Simulation summary

[DFT-HSE06] monoclinic ZrO2 (P21/c), Cl-O pair (Cl_O–O_i): pairing energy (Cl_O (q = +1) + O_i (q = 0) → (Cl_O–O_i) (q = +1), isolated defects minus complex) = 0.26 eV, pairing energy (Cl_O (q = +1) + O_i (q = -2) → (Cl_O–O_i) (q = -1), isolated defects minus complex) = 0.98 eV, pairing energy (Cl_O (q = 0) + O_i (q = -2) → (Cl_O–O_i) (q = -2), isolated defects minus complex) = 0.74 eV
[DFT-r2SCAN] cubic BAs (F-43m), As on B's site next to interstitial H: pairing energy (As_B (q = +1) + H_i (q = 0) → (As_B–H_i) (q = +1), isolated defects minus complex) = 1.53 eV, pairing energy (As_B (q = +1) + H_i (q = -1) → (As_B–H_i) (q = 0), isolated defects minus complex) = 1.12 eV, pairing energy (As_B (q = 0) + H_i (q = -1) → (As_B–H_i) (q = -1), isolated defects minus complex) = 0.74 eV
[DFT-HSE06] 2H-MoS2 (P63/mmc), Re-H pair (Re_Mo–H_i) (remark: the donor level of Re_Mo is probably too deep): pairing energy (Fermi energy at the valence band edge, isolated defects minus complex) = -0.51 eV, pairing energy (Fermi energy at mid-gap, isolated defects minus complex) = 0.25 eV, pairing energy (neutral pair from neutral constituents, isolated defects minus complex) = 0.77 eV
[DFT-r2SCAN] β-Si3N4, Hf-P pair (HfSi–PSi) (remark: some electrons of Hf_Si–P_Si(-5) may be the host's own; Hf_Si–P_Si(-5) may not be converged; some electrons of Hf_Si(-2) may be the host's own; some electrons of P_Si(-3) may be the host's own): pairing energy (Hf_Si (q = -2) + P_Si (q = -3) → (Hf_Si–P_Si) (q = -5), isolated defects minus complex) = 0.76 eV
[DFT-HSE06] HfSiO4 (I41/amd), Ti on Hf's site next to a vacancy of Si (remark: the host may rearrange around Ti_Hf–v_Si(-5); Ti_Hf–v_Si(-5) may not be converged; Ti_Hf–v_Si can rearrange into a lower defect; v_Si(-4) may not be converged; v_Si can rearrange into a lower defect): pairing energy (Ti_Hf (q = -1) + V_Si (q = -4) → (Ti_Hf–V_Si) (q = -5), isolated defects minus complex) = -0.89 eV
[DFT-HSE06] 4H-SiC (P63mc), B-B pair (BC–BSi): pairing energy (Fermi energy at the valence band edge, isolated defects minus complex) = 1.67 eV, pairing energy (Fermi energy at mid-gap, isolated defects minus complex) = -0.34 eV, pairing energy (Fermi energy at the conduction band edge, isolated defects minus complex) = -0.51 eV, pairing energy (neutral pair from neutral constituents, isolated defects minus complex) = 1.76 eV
[DFT-HSE06] InGaZnO4 (P2/m), Al-F pair (Al_Zn–F_i), compositionally ordered alloy (remark: the host may rearrange around Al_Zn–F_i(+1); F_i can rearrange into a lower defect): pairing energy (Al_Zn (q = +1) + F_i (q = 0) → (Al_Zn–F_i) (q = +1), isolated defects minus complex) = 0.33 eV
[DFT-HSE06] monoclinic HfO2, Mg-Mg pair (MgHf–MgHf) (remark: Mg_Hf–Mg_Hf(-4) may not be converged): pairing energy (Mg_Hf (q = -2) + Mg_Hf (q = -2) → (Mg_Hf–Mg_Hf) (q = -4), isolated defects minus complex) = -0.71 eV
[DFT-r2SCAN] zinc-blende CdTe (F-43m), Na on Cd's site next to P on Te's site: pairing energy (Na_Cd (q = -1) + P_Te (q = -1) → (Na_Cd–P_Te) (q = -2), isolated defects minus complex) = -0.66 eV
[PBE0] alpha-quartz GeO2, Hf-vacancy pair (HfGe–VGe) (remark: v_Ge can rearrange into a lower defect): pairing energy (Hf_Ge (q = 0) + V_Ge (q = 0) → (Hf_Ge–V_Ge) (q = 0), isolated defects minus complex) = 2.02 eV, pairing energy (Hf_Ge (q = 0) + V_Ge (q = -1) → (Hf_Ge–V_Ge) (q = -1), isolated defects minus complex) = 2.73 eV
[PBE0] monoclinic Ga2O3, F-Zn pair (FO–ZnGa): pairing energy (F_O (q = +1) + Zn_Ga (q = 0) → (F_O–Zn_Ga) (q = +1), isolated defects minus complex) = 0.43 eV, pairing energy (F_O (q = +1) + Zn_Ga (q = -1) → (F_O–Zn_Ga) (q = 0), isolated defects minus complex) = 0.87 eV
[DFT-r2SCAN] ordered Hf0.5Zr0.5O2 (Pc), Si-O pair (Si_Hf–O_i), compositionally ordered alloy: pairing energy (Si_Hf (q = 0) + O_i (q = 0) → (Si_Hf–O_i) (q = 0), isolated defects minus complex) = 0.86 eV, pairing energy (Si_Hf (q = 0) + O_i (q = -2) → (Si_Hf–O_i) (q = -2), isolated defects minus complex) = 0.99 eV
[PBE0] cubic CaF2, O-Y pair (OF–YCa) (remark: the host may rearrange around O_F–Y_Ca(-2); the host may rearrange around Y_Ca(-1)): pairing energy (O_F (q = -1) + Y_Ca (q = -1) → (O_F–Y_Ca) (q = -2), isolated defects minus complex) = 0.03 eV
[DFT-HSE06] diamond-cubic Ge (Fd-3m), Al on Ge's site next to interstitial Li: pairing energy (Fermi energy at the valence band edge, isolated defects minus complex) = 0.34 eV, pairing energy (Fermi energy at mid-gap, isolated defects minus complex) = 0.34 eV, pairing energy (Fermi energy at the conduction band edge, isolated defects minus complex) = 0.34 eV, pairing energy (neutral pair from neutral constituents, isolated defects minus complex) = 1.09 eV
[DFT-HSE06] C (Fd-3m), S on C's site next to S on C's site (remark: S_C–S_C(+3) may not be converged): pairing energy (S_C (q = +1) + S_C (q = +2) → (S_C–S_C) (q = +3), isolated defects minus complex) = -2.06 eV
[PBE0] rutile SnO2 (P42/mnm), Al-Ta pair (AlSn–TaSn): pairing energy (Al_Sn (q = 0) + Ta_Sn (q = +1) → (Al_Sn–Ta_Sn) (q = +1), isolated defects minus complex) = 0.13 eV, pairing energy (Al_Sn (q = -1) + Ta_Sn (q = +1) → (Al_Sn–Ta_Sn) (q = 0), isolated defects minus complex) = 0.50 eV